Calculated properties

nitrogen (N) in No. 194 by HSE06+D3 => lowest zone-centre optic mode frequency (negative when imaginary) -38.26 cm-1
Cs2Mn3Te4 in Ibam by r²SCAN+rVV10 => 5p-projected electron count per Te site in the occupied bands 5.0, occupied Te 5p band center relative to the valence band maximum -1.83 eV
TiMnPtGa intermetallic in No. 216 by r2SCAN meta-GGA => Mn spin moment magnitude (with SOC) 3.47 μ_B
Ga2AlPAs2 in P3m1 by WC => theoretical smallest direct gap 0.970 eV
tin sesquioxide (Sn2O3) in No. 148, C incorporated on the O sublattice by HSE06 hybrid DFT => trap level Et − Ev (−/2−) 1.44 eV, trap depth Ec − Et (−/2−) 1.77 eV
Fe4Ir intermetallic in No. 87 by r2SCAN meta-GGA => dip position in the reflection spectrum 420 nm, dip reflectivity R_dip 51 %
LaMg2Zn2Sn2 intermetallic in No. 166 by r2SCAN meta-GGA => plasma energy ħω_p 4.35 eV, Fermi velocity vF (rms) 7.97 ×10⁵ m/s, λ × ρ0 22.6 ×10⁻¹⁶ Ω m², ωp,min 2.63 eV, maximum Drude plasma frequency 4.99 eV, resistivity × MFP along the best axis 17.8 ×10⁻¹⁶ Ω m²
C10H9N3O2S in No. 2 by r²SCAN+rVV10 => minimum hydrogen–nitrogen bond distance d_min 1.06 Å, minimum carbon–hydrogen bond distance d_min 1.08 Å, minimum carbon–nitrogen bond distance d_min 1.33 Å, closest C–C contact distance 1.39 Å, minimum oxygen–sulfur bond distance d_min 1.44 Å